DFT results

At the r²SCAN level, Ga5Pt3La2 (Ibam, #72) shows a colour CIELAB (L*) of 73, a colour CIELAB (a*) of 1, a colour CIELAB (b*) of 1 and a colour CIELAB (C*) of 1.

According to r²SCAN, CuDyGe (P63mc, #186) has a colour CIELAB (L*) of 82, a colour CIELAB (a*) of -1, a colour CIELAB (b*) of 14 and a colour CIELAB (C*) of 14.

According to r²SCAN, Ga5Pt2La4 (P2/m, #10) has a colour CIELAB (L*) of 79, a colour CIELAB (a*) of 2, a colour CIELAB (b*) of 6 and a colour CIELAB (C*) of 6.

According to r²SCAN, CoFe (P4mm, #99) has a colour CIELAB (L*) of 76, a colour CIELAB (a*) of 3, a colour CIELAB (b*) of 1 and a colour CIELAB (C*) of 3.

At the r²SCAN level, NiNb4As (P4/mcc, #124) shows a colour CIELAB (L*) of 81, a colour CIELAB (a*) of -1, a colour CIELAB (b*) of 3 and a colour CIELAB (C*) of 4.

At the r²SCAN level, CoTa4P (I422, #97) shows a colour CIELAB (L*) of 77, a colour CIELAB (a*) of 2, a colour CIELAB (b*) of 1 and a colour CIELAB (C*) of 2.

According to r²SCAN, Zr2Pd2Ga3 (C2/m) has a colour CIELAB (L*) of 80, a colour CIELAB (a*) of 0.00, a colour CIELAB (b*) of 4 and a colour CIELAB (C*) of 5.

According to r²SCAN, Sn2CuCa2 (C2/m, #12) has a colour CIELAB (L*) of 76, a colour CIELAB (a*) of 3, a colour CIELAB (b*) of -1 and a colour CIELAB (C*) of 3.

According to r²SCAN, SrTiPd6 (P4/mmm) has a colour CIELAB (L*) of 80, a colour CIELAB (a*) of 4, a colour CIELAB (b*) of 4 and a colour CIELAB (C*) of 5.

At the r²SCAN level, Pd6MgCa5 (Immm, #71) shows a colour CIELAB (L*) of 83, a colour CIELAB (a*) of 8, a colour CIELAB (b*) of 12 and a colour CIELAB (C*) of 14.

According to r²SCAN+rVV10, AuSr4Sb2 (R-3m, #166) has a colour CIELAB (L*) of 63, a colour CIELAB (a*) of 5, a colour CIELAB (b*) of -15 and a colour CIELAB (C*) of 16.

At the r²SCAN level, Zn2Ag9La3 (Immm, #71) shows a colour CIELAB (L*) of 84, a colour CIELAB (a*) of -1, a colour CIELAB (b*) of 6 and a colour CIELAB (C*) of 6.

According to r²SCAN, Ga2Ag3Mg4 (C2/m, #12) has a colour CIELAB (L*) of 89, a colour CIELAB (a*) of 1, a colour CIELAB (b*) of -1 and a colour CIELAB (C*) of 1.

At the r²SCAN level, Ca2Co3Ir2B4 (Fmmm) shows a colour CIELAB (L*) of 77, a colour CIELAB (a*) of 1, a colour CIELAB (b*) of 7 and a colour CIELAB (C*) of 7.

At the r²SCAN level, Zn5La6Sb (Cmmm, #65) shows a colour CIELAB (L*) of 82, a colour CIELAB (a*) of -3, a colour CIELAB (b*) of 10 and a colour CIELAB (C*) of 11.

According to r²SCAN, Ni2La2Ge3 (Cmcm, #63) has a colour CIELAB (L*) of 75, a colour CIELAB (a*) of 1, a colour CIELAB (b*) of 1 and a colour CIELAB (C*) of 2.